| Compound | Symmetry | Method | Result |
|---|---|---|---|
| Cs3VCl6·4H2O | Immm | r²SCAN + spin-orbit coupling | V orbital magnetic moment (spin quantization axis along a) -0.031 μB; orbital contribution to the V magnetic moment with spins oriented along the c axis -0.032 μB |
| CuMnS<sub>4</sub> | P2<sub>1</sub>/c | r²SCAN + spin-orbit coupling | orbital magnetic moment of copper with spins along the b axis 0.015 μB |